First-principles data

HSE06, on the structure from r2SCAN, of the electrons alone, at long wavelengths predicts that Lu4Nb2O11 (lutetium niobium oxide) in R32 has an index of refraction calculated with HSE06 of 1.914 and a HSE06-calculated refractive-index anisotropy Δn of 0.047. HSE06, on the structure from r2SCAN+rVV10, of the electrons alone, at long wavelengths predicts that MoO3·H2O in Cmc21 has an index of refraction calculated with HSE06 of 1.935 and a HSE06-calculated refractive-index anisotropy Δn of 0.451. HSE06, on the structure from r2SCAN, of the electrons alone, at long wavelengths gives CaLuO4B in P21/m an index of refraction calculated with HSE06 of 1.741 and a HSE06-calculated refractive-index anisotropy Δn of 0.063. HSE06, on the structure from r2SCAN, of the electrons alone, at long wavelengths gives Be3NbN3 (beryllium niobium nitride) in P-6m2 an index of refraction calculated with HSE06 of 2.969 and a HSE06-calculated refractive-index anisotropy Δn of 0.707.